triclinic C4H6N4O3S2 (P-1), (100) in-plane biaxial strain of -1%
functional: rVV10
average electron effective mass: 2.85 mₑ

BeZn5SSe5 (Pm)
functional: PBEsol
average electron effective mass: 0.13 mₑ

orthorhombic Tl2PdBr2Cl2 (Cmmm)
functional: r²SCAN+rVV10
average electron effective mass: 0.75 mₑ

triclinic C11H20N2S3 (P1)
functional: optPBE-vdW
remark: doubtful
average electron effective mass: 5.27 mₑ

C8H6N6NiZn (C2/c)
functional: r²SCAN+rVV10
average electron effective mass: 2.30 mₑ

monoclinic Tl3Ce2NpSe6 (C2/m)
functional: r²SCAN+rVV10
average electron effective mass: 13.00 mₑ

Pb(HF2)2 (Fddd)
functional: r2SCAN
average electron effective mass: 1.50 mₑ

monoclinic Ba2GeSe2S2 (P21/m)
functional: vdW-DF-cx
remark: doubtful
average electron effective mass: 0.64 mₑ

orthorhombic C6H5I2N (P212121)
functional: r²SCAN+D3(BJ)
remark: doubtful
average electron effective mass: 1.95 mₑ

monoclinic In2Te2S3 (C2/m)
functional: r²SCAN+D3(BJ)
average electron effective mass: 0.17 mₑ

monoclinic NaLiIn2I4 (P2/m)
functional: r²SCAN+rVV10
average electron effective mass: 0.44 mₑ

monoclinic Cu2AlGaO4 (P2/m), (1,1) superlattice
functional: r2SCAN
average electron effective mass: 0.59 mₑ

triclinic C12H15F3N4O2Sn (P-1)
functional: r²SCAN+rVV10
average electron effective mass: 6.70 mₑ

ScNpMoO6 (P42nm)
functional: r2SCAN
average electron effective mass: 3.90 mₑ

triclinic Ag2HgGeTeSSe2 (P1)
functional: mBJ
average electron effective mass: 0.14 mₑ

orthorhombic BaCu4S3 (Cmcm)
functional: r2SCAN
average electron effective mass: 0.33 mₑ